Computed values

| Crystal | Space group | Theory | Result |
|---|---|---|---|
| Li2NpRb2Se4 | C2/m | r2SCAN+rVV10 | ΔE_hull 0.0 meV atom⁻¹; crystal binding energy relative to isolated atoms 3.86 eV atom⁻¹; calculated density 5.02 g/cm3; formation energy with SOC -1.568 eV atom⁻¹ |
| Fr3LaNb2O8 | P-3m1 | r²SCAN | ΔE_hull 6 meV atom⁻¹; calculated density 5.91 g/cm3; formation energy with SOC -2.782 eV atom⁻¹ |
| CaZn2(AsO4)2·4H2O | Pc | r²SCAN | ΔE_hull 11 meV atom⁻¹; crystal binding energy relative to isolated atoms 4.01 eV atom⁻¹; calculated density 3.19 g/cm3 |
| CoMg5O6 | C2/m | r2SCAN+U | ΔE_hull 2 meV atom⁻¹; calculated density 4.09 g/cm3 |